DFT results

With PBEsol+DMFT, we obtain for monoclinic Sn2Cu2NiSb2 (Cm) a coefficient of the T-linear term in the electronic heat capacity of 6.937 mJ/(mol K²).
Calculations on the (11-20) surface of VPdS2 (P-6m2) (9.2 Å film) with PBEsol+DMFT yield a coefficient of the T-linear term in the electronic heat capacity of 6.936 mJ/(mol K²).
With PBEsol+DMFT, we obtain for orthorhombic NiCaSi2 (Cmcm) a coefficient of the T-linear term in the electronic heat capacity of 3.852 mJ/(mol K²).
With PBEsol+DMFT, we obtain for monoclinic In2Ni2Sr (C2/m) a coefficient of the T-linear term in the electronic heat capacity of 9.630 mJ/(mol K²).
With PBEsol+DMFT, we obtain for Ti3In2 (R-3m) a coefficient of the T-linear term in the electronic heat capacity of 22.215 mJ/(mol K²).
Calculations on trigonal Al2NbHf3 (P-3m1) with PBEsol+DMFT yield a coefficient of the T-linear term in the electronic heat capacity of 15.084 mJ/(mol K²).
Calculations on tetragonal IrRuO4 (I41md) with PBEsol+DMFT yield a coefficient of the T-linear term in the electronic heat capacity of 10.380 mJ/(mol K²).
Calculations on hexagonal CrZr6As2 (P-62m) (at 15 GPa) with PBEsol+DMFT yield a coefficient of the T-linear term in the electronic heat capacity of 16.245 mJ/(mol K²).
With PBEsol+DMFT, we obtain for titanium(III) nitride (TiN) a coefficient of the T-linear term in the electronic heat capacity of 2.354 mJ/(mol K²). Experiment gives TiN (Fm-3m) a Sommerfeld coefficient of 3.3 mJ/(mol K²) (B1, low-temperature specific heat).
With PBEsol+DMFT, we obtain for cubic RuTi3 (Fm-3m) (at 5 GPa) a coefficient of the T-linear term in the electronic heat capacity of 22.752 mJ/(mol K²).
With PBEsol+DMFT, we obtain for orthorhombic NiPtIrHf (Pmmm) (fixed TiIrPtNi cell) a coefficient of the T-linear term in the electronic heat capacity of 11.220 mJ/(mol K²).
Calculations on the (100) surface of SrRhGa (P4/nmm) (4.4 Å film) with PBEsol+DMFT yield a coefficient of the T-linear term in the electronic heat capacity of 5.592 mJ/(mol K²).